| crystal | space group | method | remark | result |
|---|---|---|---|---|
| rhombohedral TaAm3LiO6 | R-3c | r2SCAN shifted to the HSE06 gap | - | calculated absorption onset relative to the band gap 0.08 eV; E_onset (direct absorption, α = 10/μm) 1.65 eV; absorption coefficient at 589 nm from direct transitions 36 per μm; ideal solar cell efficiency for a 0.5 μm thick absorber with direct absorption only 30.1 % |
| trigonal CdAgLaAs2 | P3m1 | r2SCAN shifted to the HSE06 gap | - | calculated absorption onset relative to the band gap 0.12 eV; E_onset (direct absorption, α = 10/μm) 1.73 eV; absorption coefficient at 589 nm from direct transitions 40 per μm; ideal solar cell efficiency for a 0.5 μm thick absorber with direct absorption only 28.5 % |
| rhombohedral NbLiBr6 | R-3 | r2SCAN+rVV10 shifted to the HSE06 gap | - | calculated absorption onset relative to the band gap 0.12 eV; E_onset (direct absorption, α = 10/μm) 2.38 eV; absorption coefficient at 589 nm from direct transitions 0.00 per μm; ideal solar cell efficiency for a 0.5 μm thick absorber with direct absorption only 17.4 % |
| tetragonal Li2NaPSe4 | I-42m | r2SCAN shifted to the HSE06 gap | - | calculated absorption onset relative to the band gap 0.88 eV; E_onset (direct absorption, α = 10/μm) 3.70 eV; absorption coefficient at 589 nm from direct transitions 0.00 per μm; ideal solar cell efficiency for a 0.5 μm thick absorber with direct absorption only 3.3 % |
| monoclinic IrRhTa2Ge2 | Pm | r2SCAN shifted to the HSE06 gap | - | calculated absorption onset relative to the band gap 0.71 eV; E_onset (direct absorption, α = 10/μm) 2.61 eV; absorption coefficient at 589 nm from direct transitions 0.043 per μm; ideal solar cell efficiency for a 0.5 μm thick absorber with direct absorption only 10.9 % |
| monoclinic InNiBi2O6 | Pc | r2SCAN+U shifted to the HSE06 gap | - | calculated absorption onset relative to the band gap 0.12 eV; E_onset (direct absorption, α = 10/μm) 1.21 eV; absorption coefficient at 589 nm from direct transitions 9.2 per μm; ideal solar cell efficiency for a 0.5 μm thick absorber with direct absorption only 28.7 % |
| Sr4GeSi | R-3m | r2SCAN shifted to the HSE06 gap | - | calculated absorption onset relative to the band gap 0.01 eV; E_onset (direct absorption, α = 10/μm) 2.08 eV; absorption coefficient at 589 nm from direct transitions 12 per μm; ideal solar cell efficiency for a 0.5 μm thick absorber with direct absorption only 24.8 % |
| monoclinic PtSiSb | P2_1/c | r2SCAN shifted to the HSE06 gap | - | calculated absorption onset relative to the band gap 0.46 eV; E_onset (direct absorption, α = 10/μm) 1.13 eV; absorption coefficient at 589 nm from direct transitions 39 per μm; ideal solar cell efficiency for a 0.5 μm thick absorber with direct absorption only 5.5 % |
| triclinic TaCuPS5 | P-1 | r2SCAN+rVV10 shifted to the HSE06 gap | - | calculated absorption onset relative to the band gap 0.42 eV; E_onset (direct absorption, α = 10/μm) 2.73 eV; absorption coefficient at 589 nm from direct transitions 1.4 per μm; ideal solar cell efficiency for a 0.5 μm thick absorber with direct absorption only 19.2 % |
| tetragonal VTaCu6Te8 | P-4m2 | r2SCAN+rVV10 shifted to the HSE06 gap | - | calculated absorption onset relative to the band gap 0.48 eV; E_onset (direct absorption, α = 10/μm) 2.03 eV; absorption coefficient at 589 nm from direct transitions 16 per μm; ideal solar cell efficiency for a 0.5 μm thick absorber with direct absorption only 18.7 % |
| trigonal Bi2Na2KRb3 | P3m1 | r2SCAN+rVV10 shifted to the HSE06 gap | - | calculated absorption onset relative to the band gap 0.23 eV; E_onset (direct absorption, α = 10/μm) 1.78 eV; absorption coefficient at 589 nm from direct transitions 36 per μm; ideal solar cell efficiency for a 0.5 μm thick absorber with direct absorption only 7.8 % |
| monoclinic CoWP2O8 | P2_1/m | r2SCAN+U shifted to the HSE06 gap | - | calculated absorption onset relative to the band gap 0.99 eV; E_onset (direct absorption, α = 10/μm) 4.42 eV; absorption coefficient at 589 nm from direct transitions 0.14 per μm; ideal solar cell efficiency for a 0.5 μm thick absorber with direct absorption only 7.3 % |
| trigonal Pu2ScK3O9 | P-3m1 | r2SCAN shifted to the HSE06 gap | - | calculated absorption onset relative to the band gap 0.09 eV; E_onset (direct absorption, α = 10/μm) 3.39 eV; absorption coefficient at 589 nm from direct transitions 0.00 per μm; ideal solar cell efficiency for a 0.5 μm thick absorber with direct absorption only 11.6 % |
| monoclinic CrNdOS2 | C2/m | r2SCAN shifted to the HSE06 gap | 4f levels left out | calculated absorption onset relative to the band gap 0.83 eV; E_onset (direct absorption, α = 10/μm) 2.31 eV; absorption coefficient at 589 nm from direct transitions 3.4 per μm; ideal solar cell efficiency for a 0.5 μm thick absorber with direct absorption only 11.4 % |
| tetragonal IrCrSbO6 | P4_2nm | r2SCAN+U shifted to the HSE06 gap | - | calculated absorption onset relative to the band gap 0.15 eV; E_onset (direct absorption, α = 10/μm) 1.71 eV; absorption coefficient at 589 nm from direct transitions 9.1 per μm; ideal solar cell efficiency for a 0.5 μm thick absorber with direct absorption only 24.0 % |
| triclinic NpRbH2Cl8 | P-1 | r2SCAN+rVV10 shifted to the HSE06 gap | - | calculated absorption onset relative to the band gap 0.87 eV; E_onset (direct absorption, α = 10/μm) 3.65 eV; absorption coefficient at 589 nm from direct transitions 0.00 per μm; ideal solar cell efficiency for a 0.5 μm thick absorber with direct absorption only 2.3 % |
| Li6OsN4 | P42/nmc | r2SCAN shifted to the HSE06 gap | - | calculated absorption onset relative to the band gap 0.03 eV; E_onset (direct absorption, α = 10/μm) 1.75 eV; absorption coefficient at 589 nm from direct transitions 38 per μm; ideal solar cell efficiency for a 0.5 μm thick absorber with direct absorption only 29.1 % |
| triclinic Co2Ti3SbP6O24 | P1 | r2SCAN+U shifted to the HSE06 gap | - | calculated absorption onset relative to the band gap 0.05 eV; E_onset (direct absorption, α = 10/μm) 4.40 eV; absorption coefficient at 589 nm from direct transitions 0.53 per μm; ideal solar cell efficiency for a 0.5 μm thick absorber with direct absorption only 8.8 % |
| rhombohedral PuNaBr6 | R-3 | r2SCAN+rVV10 shifted to the HSE06 gap | - | calculated absorption onset relative to the band gap 0.17 eV; E_onset (direct absorption, α = 10/μm) 1.76 eV; absorption coefficient at 589 nm from direct transitions 16 per μm; ideal solar cell efficiency for a 0.5 μm thick absorber with direct absorption only 27.3 % |
| YWN3 | Cmcm | r2SCAN shifted to the HSE06 gap | - | calculated absorption onset relative to the band gap 0.63 eV; E_onset (direct absorption, α = 10/μm) 3.34 eV; absorption coefficient at 589 nm from direct transitions 0.00 per μm; ideal solar cell efficiency for a 0.5 μm thick absorber with direct absorption only 6.6 % |
| orthorhombic VBaS3 | Pnma | r2SCAN shifted to the HSE06 gap | - | calculated absorption onset relative to the band gap 0.01 eV; E_onset (direct absorption, α = 10/μm) 2.15 eV; absorption coefficient at 589 nm from direct transitions 5.8 per μm; ideal solar cell efficiency for a 0.5 μm thick absorber with direct absorption only 21.7 % |
| orthorhombic IrNiNaO4 | Imma | r2SCAN+U shifted to the HSE06 gap | - | calculated absorption onset relative to the band gap 0.01 eV; E_onset (direct absorption, α = 10/μm) 1.64 eV; absorption coefficient at 589 nm from direct transitions 30 per μm; ideal solar cell efficiency for a 0.5 μm thick absorber with direct absorption only 31.0 % |
| monoclinic Zr2MnK2Te6 | C2/m | r2SCAN+rVV10 shifted to the HSE06 gap | - | calculated absorption onset relative to the band gap 0.23 eV; E_onset (direct absorption, α = 10/μm) 1.35 eV; absorption coefficient at 589 nm from direct transitions 26 per μm; ideal solar cell efficiency for a 0.5 μm thick absorber with direct absorption only 26.0 % |
| Sr2CoPN | P21/m | r2SCAN shifted to the HSE06 gap | - | calculated absorption onset relative to the band gap 0.08 eV; E_onset (direct absorption, α = 10/μm) 2.24 eV; ideal solar cell efficiency for a 0.5 μm thick absorber with direct absorption only 20.3 % |
| orthorhombic SnAg2SeS2 | Cmc2_1 | r2SCAN+rVV10 shifted to the HSE06 gap | - | calculated absorption onset relative to the band gap 0.02 eV; E_onset (direct absorption, α = 10/μm) 2.01 eV; absorption coefficient at 589 nm from direct transitions 12 per μm; ideal solar cell efficiency for a 0.5 μm thick absorber with direct absorption only 30.9 % |
| orthorhombic WRhCr2O8 | Cmmm | r2SCAN+U shifted to the HSE06 gap | - | calculated absorption onset relative to the band gap 0.02 eV; E_onset (direct absorption, α = 10/μm) 1.24 eV; ideal solar cell efficiency for a 0.5 μm thick absorber with direct absorption only 32.4 % |
| monoclinic AlSr2GeAs | P2_1/m | r2SCAN+rVV10 shifted to the HSE06 gap | - | calculated absorption onset relative to the band gap 0.57 eV; E_onset (direct absorption, α = 10/μm) 1.32 eV; absorption coefficient at 589 nm from direct transitions 34 per μm; ideal solar cell efficiency for a 0.5 μm thick absorber with direct absorption only 12.2 % |
| tetragonal In2AgPSe2 | I-4m2 | r2SCAN+rVV10 shifted to the HSE06 gap | - | calculated absorption onset relative to the band gap 0.03 eV; E_onset (direct absorption, α = 10/μm) 2.26 eV; absorption coefficient at 589 nm from direct transitions 7.4 per μm; ideal solar cell efficiency for a 0.5 μm thick absorber with direct absorption only 26.4 % |
| wurtz-kesterite SnZnLi2Se4 | - | r2SCAN shifted to the HSE06 gap | - | calculated absorption onset relative to the band gap 0.06 eV; E_onset (direct absorption, α = 10/μm) 3.11 eV; absorption coefficient at 589 nm from direct transitions 0.00 per μm; ideal solar cell efficiency for a 0.5 μm thick absorber with direct absorption only 10.0 % |